At the PBE level, CuGe2Ir in No. 58 shows a unit cell volume of 131.1 Å³, a number of formula units Z of 2 and a volume per atom of 16.38 Å³.
At the MACE-MPA-0+D3(BJ) (machine-learned potential) level, S5Se3Sn4 in No. 8 shows a unit cell volume of 562.4 Å³ and a number of atoms in the cell of 24.
According to LDA, O4Pb3Zn in No. 25 has a unit cell volume (Z = 1) of 146.3 Å³.
At the r²SCAN+SOC level, CaIn3Sc2 in No. 123 shows a unit cell volume of 144.9 Å³, a number of atoms in the cell of 6 and a volume per atom of 24.15 Å³.
At the PBEsol level, InGaPAs in P3m1 shows a unit cell volume of 288.2 Å³ and a number of formula units Z of 3.
At the SevenNet-0 (machine-learned potential) level, AsLaPd in No. 63 shows a unit cell volume of 272.9 Å³ and a number of formula units Z of 4.
According to r2SCAN, Na3O4V in No. 31 has a unit cell volume of 235.2 Å³ and a number of atoms in the cell of 16.
At the r2SCAN level, C6NbSc3Ta2 in No. 12 shows a unit cell volume of 281.3 Å³ and a number of formula units Z of 2.
According to SCAN, Sr2TiAlO6 in Fm-3m has a unit cell volume (40 atoms) of 455.6 Å³.
According to PBEsol, LiZnN in F-43m has a unit cell volume (12 atoms) of 114.7 Å³.
According to PBEsol, Al2In3P5 in No. 12 has a unit cell volume of 371.6 Å³ and a number of atoms in the cell of 20.
According to r2SCAN, CuAu-ordered InGaP2 in P-4m2 has a unit cell volume of 91.56 Å³ and a number of formula units Z of 1.
According to PBEsol, As2CdSn in No. 39 has a unit cell volume (32 atoms) of 901.1 Å³.
According to PBEsol+D3(BJ), O3Se in No. 182 has a unit cell volume of 73.44 Å³, a number of formula units Z of 2 and a volume per atom of 9.180 Å³.
According to MACE-MPA-0 (machine-learned potential), CuSi2Zr in No. 129 has a unit cell volume of 124.3 Å³ and a number of formula units Z of 2.
At the SevenNet-0 (machine-learned potential) level, GeSi2N4 in I-42d shows a unit cell volume (Z = 4) of 289.2 Å³.
At the r²SCAN+rVV10 level, H6IrLiPb in No. 216 shows a unit cell volume (Z = 4) of 382.8 Å³ and a volume per atom of 10.63 Å³.
At the SevenNet-0 (machine-learned potential) level, Ag2Ga2LaSr in No. 164 shows a unit cell volume (6 atoms) of 154.3 Å³.
At the HSE06 level, Zr3W2O10 in P21/c shows a unit cell volume of 361.2 Å³ and a number of atoms in the cell of 30.
According to r2SCAN, SnSr2Tl2Zn in No. 156 has a unit cell volume of 349.1 Å³ and a number of formula units Z of 2.
At the PBEsol level, AlLa3O6 in No. 36 shows a unit cell volume (Z = 4) of 607.9 Å³.
At the PET-OMat-S (machine-learned potential) level, Au4Ba3La in No. 123 shows a unit cell volume of 251.6 Å³ and a number of atoms in the cell of 8.
According to HSE06+D3, La2Se3 in No. 62 has a unit cell volume of 534.2 Å³ and a number of formula units Z of 4.
At the PBEsol level, Au3Cu2In in No. 65 shows a unit cell volume of 379.7 Å³, a number of atoms in the cell of 24 and a volume per atom of 15.82 Å³.
According to r2SCAN, Hg2Pt4Si in No. 123 has a unit cell volume of 117.2 Å³ and a number of atoms in the cell of 7.
According to PBEsol, CdZnH2F2 in Cmmm has a unit cell volume of 138.0 Å³ and a number of formula units Z of 2.
At the SevenNet-0+D3(BJ) (machine-learned potential) level, Li2NbO6Ta in No. 146 shows a unit cell volume (hexagonal axes) of 319.7 Å³ and a number of atoms in the cell of 30.
According to SevenNet-0 (machine-learned potential), O3Sc4Se3 in No. 10 has a unit cell volume (Z = 1) of 193.8 Å³.
At the r2SCAN level, LaNi6Sn6 in No. 71 shows a unit cell volume (26 atoms) of 444.9 Å³ and a volume per atom of 17.11 Å³.
According to r2SCAN, Ge2Sb2Y5 in No. 64 has a unit cell volume (36 atoms) of 956.9 Å³.
At the PBEsol level, Sr2PbH8 in C2/m shows a unit cell volume of 324.6 Å³, a number of atoms in the cell of 22 and a volume per atom of 14.75 Å³.
According to r²SCAN+rVV10, In2Se2Te in No. 166 has a unit cell volume (hexagonal axes, 15 atoms) of 406.9 Å³.